Calculated properties

formula & space group & case & functional & work function φ [eV] \\
\hline
LaCu7O12 (211) & Im-3 & O-terminated, with 2 Cu (out of LaCu3) and O beneath & r²SCAN & 6.41 \\